Calculated properties

La4PdAu (P4/mcc, #124) by DFT (r2SCAN) → DOS at E_F with SOC 0.67 per eV per atom
CaMgF4 (C2/c, #15) by DFT (r2SCAN) → heat of formation -4.00 eV atom⁻¹